Computed values

Crystal & Space group & Theory & Remark & Result \\
\hline
CsSnTeF & No. 99 & r2SCAN+rVV10 & - & total magnetic moment per formula unit 0.00 μB \\
Lu2ReO5 & C2/m & r2SCAN meta-GGA & - & net magnetic moment per formula unit 0.00 μB \\
AlB2-type ZrB2 & P6/mmm & r2SCAN+rVV10 & - & magnetic moment per formula unit 0.00 μB \\
Er$_{2}$NiSb$_{2}$ & No. 129 & r2SCAN meta-GGA & 4f moments left out & net moment 0.00 μB per formula unit \\
CuMg(OH)$_{4}$ & No. 2 & r2SCAN+U+rVV10 & - & total magnetic moment 0.00 μB per formula unit \\
Mo$_{6}$Ni$_{16}$Si$_{7}$ & No. 225 & r2SCAN meta-GGA & - & net magnetic moment 0.00 μB per formula unit \\
KSr$_{3}$V$_{4}$O$_{12}$ & No. 3 & PBE+U & another spin order may be lower & total magnetic moment 3.0 μB per formula unit \\
Na$_{3}$LaCe$_{2}$Se$_{6}$ & No. 12 & r2SCAN+rVV10 & - & magnetic moment per formula unit 0.00 μB \\
MnSO$_{4}$ (manganous sulfate) & No. 62 & r2SCAN+U & - & net magnetic moment 0.00 μB/formula unit \\
TiVTaS6 & P3m1 & r2SCAN+D3(BJ) & another spin order may be lower & net magnetic moment 1.06 μB/formula unit \\
Sc2FeCo3 & R-3m & WC & - & total magnetic moment 2.96 μB/formula unit \\
HgPtS$_{2}$ & No. 12 & r2SCAN+rVV10 & - & total spin moment per formula unit 0.00 μB \\
KTl3Cu4O4 & C2 & r2SCAN+U & - & total spin moment 0.00 μB/formula unit \\
ThTe2 & P-62m & r2SCAN+D4 & - & net moment per formula unit 0.00 μB \\
AuIr$_{2}$S$_{4}$ & No. 10 & r2SCAN meta-GGA & - & net magnetic moment 0.00 μB/formula unit \\
VAl$_{3}$C$_{3}$ & No. 160 & GGA-PBEsol & the magnetic order is undecided & magnetic moment per formula unit 0.00 μB \\
CuMgAuO$_{4}$ & No. 74 & r2SCAN meta-GGA & - & magnetic moment 0.00 μB/formula unit \\
MnPd11 & Immm & GGA-PBEsol & not the ground state & net moment 5.00 μB/formula unit \\
W3Be2B2 & Imm2 & r2SCAN meta-GGA & - & total magnetic moment 0.00 μB/formula unit \\
RbBa7Sc4Nb4O24 & P-4m2 & r2SCAN meta-GGA & the magnetic order is undecided & magnetic moment 0.93 μB/formula unit \\
AgBrCl & No. 2 & DFT-LDA & - & net magnetic moment 0.00 μB/formula unit \\
LaRu$_{2}$Al$_{2}$B & No. 123 & r2SCAN meta-GGA & - & net moment 0.00 μB/formula unit \\
Pt$_{10}$NiPd & No. 10 & r2SCAN+rVV10 & another spin order may be lower & net moment 1.89 μB per formula unit \\
LaSbO$_{2}$Cl$_{2}$ & No. 8 & r2SCAN meta-GGA & - & total magnetic moment 0.00 μB/formula unit \\
Nb$_{2}$Mn$_{2}$FeAl & No. 63 & GGA-PBEsol & other calculations of this phase find no net moment & magnetic moment per formula unit 2.85 μB \\
CdI2-type titanium(II) chloride & No. 164 & r2SCAN+D4 & in its own antiferromagnetic order & magnetic moment 0.00 μB per formula unit \\
ZnMnAl4Se8 & C2 & r2SCAN meta-GGA & - & total spin moment 0.00 μB/formula unit \\
K5Sn2Bi2H3 & P3m1 & rev-vdW-DF2 & - & total magnetic moment per formula unit 0.00 μB \\
KTlPb & No. 74 & r2SCAN meta-GGA & - & net moment per formula unit 0.00 μB \\
TiSnF$_{8}$ & No. 3 & r2SCAN+rVV10 & - & magnetic moment 0.00 μB per formula unit \\
G-phase Hf$_{6}$Co$_{16}$Si$_{7}$ & - & r2SCAN meta-GGA & - & total magnetic moment 0.00 μB/formula unit \\
FeIr3Ni2 & Cmmm & DFT-LDA & another spin order may be lower & magnetic moment 2.74 μB per formula unit \\